Simulation summary

According to Boltzmann equation in r²SCAN, Ho<sub>2</sub>C<sub>2</sub>Te in C2/m (temperature: 300, grain: 20) (remark: without scattering by electrons; metallic, and in good metals electrons carry most of the heat; the lattice part leaves out scattering by electrons, so may be too high) has a r2SCAN BTE lattice thermal conductivity at room temperature, averaged over x, y and z of 6.70 W m-1 K-1, a lowest principal lattice thermal conductivity at room temperature from the phonon Boltzmann equation with r2SCAN force constants of 5.98 W m-1 K-1, an anisotropy factor κ<sub>lat</sub>(max)/κ<sub>lat</sub>(min) at room temperature from the BTE with the r2SCAN meta-GGA of 1.26 and an average lattice thermal conductivity at room temperature for a grain size of 20 nm (r2SCAN) of 3.09 W m-1 K-1.